CuInNbNi [F-43m] by DFT-LDA → formation enthalpy -0.09 eV atom⁻¹
BaS$_5$Sr$_4$ [I4/mmm] by rSCAN (remark: doubtful: it includes the strain energy of another functional's geometry) → formation enthalpy -2.43 eV atom⁻¹
Ag$_2$Cl$_4$Pb [C2/m] by WC → formation enthalpy -0.80 eV atom⁻¹
FeB-type TiSi [Pnma] by optB88-vdW → formation enthalpy -0.70 eV atom⁻¹ [lab value: formation enthalpy -39.2 kcal/mol (orthorhombic)]